Calculated properties

compound	space group	functional	result
PtGeTe	Pmn2_1	PET-MAD-S 1.6 (machine-learned potential)	cell volume V (6 atoms) 130.0 Å³; volume per atom 21.67 Å³
Rb2Pt3Se4	Fmmm	PET-OMat-S (machine-learned potential)	cell volume V (36 atoms) 1055 Å³; volume per atom 29.32 Å³
PbSr3N	Pm-3m	DFT (PBE)	cell volume V 147.7 Å³; number of atoms in the cell 5
AlCd2LiSe4	I-4	rSCAN	cell volume V 410.2 Å³; number of formula units Z 2
GaBP2	P3m1	rev-vdW-DF2	cell volume V 128.0 Å³; number of atoms in the cell 8; volume per atom 16.00 Å³
SnCdPb2Se4	R-3m	DFT-LDA	cell volume V (hexagonal axes, 24 atoms) 608.7 Å³
GePb2	P-3m1	r2SCAN meta-GGA	cell volume V 346.2 Å³; number of formula units Z 4
Sr2MgWO6	P4/mbm	r2SCAN meta-GGA	cell volume V (Z = 2) 253.7 Å³